Simulation summary

PBEsol+DMFT run on orthorhombic Al₃Au₂IrTi₂Hf in Amm2, No. 38 finished: electronic heat capacity coefficient = 15.309 mJ/(mol K²)
PBEsol+DMFT run on tetragonal AlCo₄Ti₅ in P4/mmm, No. 123, ε_biax = -3% in the (110) plane finished: electronic heat capacity coefficient = 48.83 mJ/(mol K²)
r²SCAN run on orthorhombic Al₄PtNiSr₂ in Amm2, No. 38 finished: energy above the convex hull = 16 meV atom⁻¹, cohesive energy (E_coh) = 4.20 eV per atom, D(E_F) = 0.47 per eV per atom, bare electronic specific heat coefficient γ = 8.80 mJ/(mol K²), ρ = 5.15 g/cm^3, spin-orbit-corrected formation energy per atom = -0.660 eV per atom
PBEsol+DMFT run on monoclinic V₅Se₂S₂(001) in C2/m, No. 12, 6.4 Å thick finished: electronic heat capacity coefficient = 52.470 mJ/(mol K²)
r²SCAN run on orthorhombic Ga₂AgYb in Pnma, No. 62 finished: energy above the convex hull = 0.0 meV atom⁻¹, cohesive energy (E_coh) = 3.15 eV per atom, D(E_F) = 0.64 per eV per atom, bare electronic specific heat coefficient γ = 6.08 mJ/(mol K²), ρ = 9.11 g/cm^3, spin-orbit-corrected formation energy per atom = -0.518 eV per atom
r²SCAN run on hexagonal Ga₃Y₅ in P6₃/mcm, No. 193 finished: energy above the convex hull = 30 meV atom⁻¹, cohesive energy (E_coh) = 4.22 eV per atom, D(E_F) = 0.89 per eV per atom, bare electronic specific heat coefficient γ = 16.88 mJ/(mol K²), ρ = 5.12 g/cm^3
PBEsol+DMFT run on hexagonal Ti₂WS₆ in P6̄m2, No. 187, at the lattice parameters of WMo₂S₆ finished: electronic heat capacity coefficient = 1.773 mJ/(mol K²)
r²SCAN run on orthorhombic CuPtY₂ in Pmn2₁, No. 31 finished: energy above the convex hull = 0.0 meV atom⁻¹, cohesive energy (E_coh) = 5.29 eV per atom, D(E_F) = 0.65 per eV per atom, bare electronic specific heat coefficient γ = 6.12 mJ/(mol K²), ρ = 8.30 g/cm^3, spin-orbit-corrected formation energy per atom = -0.829 eV per atom
r2SCAN+U run on Gd2ZnFeO6 in R-3 finished: energy above the convex hull = 80 meV atom⁻¹, D(E_F) = 0.14 per eV per atom, bare electronic specific heat coefficient γ = 3.3 mJ/(mol K²), ρ = 7.78 g/cm^3
r²SCAN run on rhombohedral Al₈TiSc₃ in R3m, No. 160 finished: energy above the convex hull = 30 meV atom⁻¹, cohesive energy (E_coh) = 4.28 eV per atom, D(E_F) = 0.42 per eV per atom, bare electronic specific heat coefficient γ = 11.9 mJ/(mol K²), ρ = 3.16 g/cm^3
r²SCAN run on cubic Si₃N₄ finished: lattice vibrational entropy at 50 K = 0.0 J/(mol K), lattice vibrational entropy at 100 K = 2.8 J/(mol K), lattice vibrational entropy at 200 K = 22.4 J/(mol K), lattice vibrational entropy at 298 K = 51.1 J/(mol K), lattice vibrational entropy at 600 K = 135.1 J/(mol K), lattice vibrational entropy at 1000 K = 214.2 J/(mol K); vs lab value: Si3N4 (phase not stated): standard entropy 64.2 J/(mol K) (298.15 K)
r2SCAN+rVV10 run on monoclinic Sn₅BiSe₆ in C2/m, No. 12 finished: energy above the convex hull = 83 meV atom⁻¹, cohesive energy (E_coh) = 3.38 eV per atom, D(E_F) = 0.26 per eV per atom, bare electronic specific heat coefficient γ = 7.4 mJ/(mol K²), ρ = 6.54 g/cm^3, spin-orbit-corrected formation energy per atom = -0.368 eV per atom
r²SCAN run on Y3NiZn3 in Imm2 finished: energy above the convex hull = 36 meV atom⁻¹, cohesive energy (E_coh) = 3.44 eV per atom, D(E_F) = 0.78 per eV per atom, bare electronic specific heat coefficient γ = 12.88 mJ/(mol K²), ρ = 5.80 g/cm^3
r²SCAN run on tetragonal SrB₂C₂ in I4/mcm, No. 140 (remark: doubtful: differences from other cells or methods may come from unequal k-meshes, smearings or other settings) finished: linear CTE α_avg (300 K) = 6.092 ppm/°C, heat-capacity-weighted average of the mode Grüneisen parameters at 300 K = 1.069, C_P(T = 300 K) = 70.20 J/(mol K), standard entropy at 298.15 K = 64.05 J/(mol K)
PBEsol+DMFT run on orthorhombic AuPdAgZr in Pmmm, No. 47 finished: electronic heat capacity coefficient = 6.892 mJ/(mol K²)
PBEsol+DMFT run on Nb3Sb in Pm-3n, at 4 GPa finished: electronic heat capacity coefficient = 3.964 mJ/(mol K²); vs lab value: Nb3Sb (A15, Pm-3n) at ambient pressure: Sommerfeld coefficient 4.4 mJ/(mol K²) (heat capacity)
PBEsol+DMFT run on Ni5InP in P4/mmm finished: electronic heat capacity coefficient = 4.711 mJ/(mol K²)
PBEsol+DMFT run on rhombohedral NiCoIn₂Sb₂ in R3m, No. 160 finished: electronic heat capacity coefficient = 5.784 mJ/(mol K²)
PBEsol+DMFT run on orthorhombic Ru₂BaO₆(010) in Pbam, No. 55, 10.1 Å thick finished: electronic heat capacity coefficient = 33.381 mJ/(mol K²)
r2SCAN+rVV10 run on SrFeGe in P4/nmm finished: energy above the convex hull = 168 meV atom⁻¹, cohesive energy (E_coh) = 3.97 eV per atom, D(E_F) = 0.05 per eV per atom, bare electronic specific heat coefficient γ = 0.39 mJ/(mol K²), ρ = 5.35 g/cm^3
PBEsol+DMFT run on tetragonal Ni₂PtAl₅ in I4/mmm, No. 139 finished: electronic heat capacity coefficient = 4.856 mJ/(mol K²)
r²SCAN run on orthorhombic Mg₂Sc₂Y₃ in Cmmm, No. 65 finished: energy above the convex hull = 80 meV atom⁻¹, cohesive energy (E_coh) = 3.39 eV per atom, D(E_F) = 0.70 per eV per atom, bare electronic specific heat coefficient γ = 11.55 mJ/(mol K²), ρ = 3.42 g/cm^3
PBEsol+DMFT run on monoclinic PdNiFe₂Te₈ in C2/m, No. 12, at the lattice parameters of Fe₂PdPtTe₈ finished: electronic heat capacity coefficient = 45.96 mJ/(mol K²)
r2SCAN+rVV10 run on tetragonal SnGa₄Sb₂Te in I4̄2m, No. 121 finished: isochoric molar heat capacity at 50 K = 77.6 J/(mol K), isochoric molar heat capacity at 100 K = 140.0 J/(mol K), isochoric molar heat capacity at 200 K = 180.8 J/(mol K), isochoric molar heat capacity at 298 K = 190.4 J/(mol K), isochoric molar heat capacity at 600 K = 197.6 J/(mol K), isochoric molar heat capacity at 1000 K = 198.4 J/(mol K)